Calculated properties

derived from diffusion Monte Carlo on cohesion (with LDA's fixed nodes) and from the RPA on formation and cohesion (on r2SCAN's orbitals) predicts that Li2SiO3 (lithium metasilicate) (Cmc21, no. 36) has a cohesive energy missed by the RPA of 0.23 eV atom⁻¹.